1. Rb2CmO3 (C2/m): r²SCAN formation energy with spin-orbit coupling -2.236 eV/atom, states at Fermi level with spin-orbit coupling 0.58 per eV per atom